First-principles data

Crystal & Space group & Case & Theory & Result \\
\hline
rhombohedral nickel oxide (NiO) & R-3m & point defect Si_O, 1 in 32 & PBEsol & total spin magnetic moment of the cell 0.000 μ_B; maximum site-projected spin moment 1.319 μ_B \\
orthorhombic distrontium cuprate (Sr₂CuO₃) & Immm & +1.2% biaxial strain in the (001) plane & SevenNet-0 (machine-learned potential) & lowest zone-center optical phonon frequency (negative if imaginary) 105.8 cm⁻¹ \\